At the DFT-PBEsol level, Ag1 Na2 O4 P1 (space group I-42m) shows a bulk modulus K of 66 GPa.